Calculated properties

* alpha-germanium selenide, substitutional Al on the Ge site (Al_Ge): DD-RSH-CAM relaxation energy (hole capture at charge -1) 0.33 eV, mean phonon energy (hole capture at charge -1) 16 meV, emission width at 300 K (hole capture at charge -1) 0.31 eV
* chalcopyrite silver gallium sulfide in I-42d, vacant Ga site (Va_Ga): r2SCAN with HSE06 band edges (remark: further charges may be stable) relaxation energy (hole capture at charge -2) 0.14 eV, emission width at 300 K (hole capture at charge -2) 0.20 eV
* diamond cubic silicon, substitutional Ce (Ce_Si): r2SCAN with HSE06 band edges relaxation energy (hole capture at charge 0) 0.17 eV, mean phonon energy (hole capture at charge 0) 26 meV, emission width at 300 K (hole capture at charge 0) 0.23 eV